r2SCAN predicts that MgTi2Sn (P42/mmc) has a total spin moment per formula unit of 0.39 μB.
r2SCAN predicts that LiNiB (P6222) has a total spin moment per formula unit of 0.00 μB.
r2SCAN+U predicts that CoO₄U (Imma) has a total spin moment per formula unit of 0.00 μB.
PBE gives CsInTe2 (I4/mcm) a total spin moment per formula unit of 0.00 μB.
r2SCAN+rVV10 gives AgAuIn2Te4 (Pbam) a total spin moment per formula unit of 0.00 μB.
r2SCAN predicts that NiAs-type magnesium sulphide (P6₃/mmc) has a total spin moment per formula unit of 0.00 μB.
r2SCAN+rVV10 gives Br₅I₃Nb₂ (Cm) a total spin moment per formula unit of 0.00 μB.
r2SCAN predicts that BiScCl6 (C2) has a total spin moment per formula unit of 0.00 μB.
r2SCAN gives CsF₇MnSn (Cmcm) a total spin moment per formula unit of 0.00 μB.
r2SCAN predicts that Ca₂CoNi₃ (C2/m) has a total spin moment per formula unit of 0.00 μB.
r2SCAN gives Ti3Fe10Si7 (I4/mmm) a total spin moment per formula unit of 0.00 μB.
r2SCAN predicts that Au₂ScZn (Fm-3m) has a total spin moment per formula unit of 0.00 μB.